Simulation summary

At the PET-OMAD-S+D3(BJ) (machine-learned potential) level, a nanosheet of bismuth tellurochloride [P63mc] (3 layers) shows a cleaving energy of 0.51 J m-2.

According to PBEsol, K2HfO3 [Pnma] has a density of 4.85 g cm⁻³ and a formation energy ΔEcp relative to the most competing phases of -24 meV per atom.

According to r2SCAN+rVV10, Na2MgHfTe4 [P2/m] has an energy above the convex hull of 13 meV per atom, a cohesive energy (E_coh) of 3.66 eV per atom, a density of 5.56 g cm⁻³ and a formation energy per atom including spin-orbit coupling of -1.056 eV per atom.

At the HSE06 level, ordered Mg0.5Hg0.5S [P-4m2] shows a calculated bandgap energy of 2.08 eV.